First-principles data

lutetium manganese germanide LuMn$_2$Ge$_2$ [I4/mmm, no. 139] by PBEsol → unit cell volume 156.2 Å³, number of formula units Z 2
MoRuAg [I4mm] by PBEsol → unit cell volume 92.18 Å³, number of atoms in the cell 6, volume per atom 15.36 Å³
La$_2$OSBr$_2$ [Pmc2$_1$, no. 26] by r2SCAN+rVV10 → unit cell volume (Z = 2) 315.8 Å³
Tl$_4$In$_2$Cr$_3$Hf$_3$Se$_{16}$ [P2, no. 3] by r²SCAN → unit cell volume (28 atoms) 784.6 Å³
strontium zirconium lead oxide Sr$_2$ZrPbO$_6$ [Fm$\bar{3}$m, no. 225] by PBEsol → unit cell volume (Z = 4) 581.0 Å³, volume per atom 14.53 Å³
yttrium silver lead sulfide YAgPb$_2$S$_4$ [P2/m, no. 10] by TM → unit cell volume (8 atoms) 187.7 Å³, volume per atom 23.46 Å³
ScLaBiFeO$_6$ [R3, no. 146] by SevenNet-l3i5 (machine-learned potential) (remark: not the ground state) → unit cell volume (hexagonal axes, 30 atoms) 398.3 Å³, volume per atom 13.28 Å³
cubic caesium hexafluoroaluminate [Fm$\bar{3}$m, no. 225] by r²SCAN → unit cell volume (Z = 4) 795.2 Å³
intermetallic TiIrPdZn [I$\bar{4}$m2, no. 119] by r²SCAN → unit cell volume (8 atoms) 114.5 Å³, volume per atom 14.31 Å³
Cs$_2$SnTeO$_6$ [R3, no. 146] by r²SCAN → unit cell volume (hexagonal axes, Z = 3) 593.5 Å³
spinel disilver tungstate by LAK → unit cell volume (56 atoms) 851.8 Å³
TlBr [I41/a] by r2SCAN+rVV10 → unit cell volume (32 atoms) 1032 Å³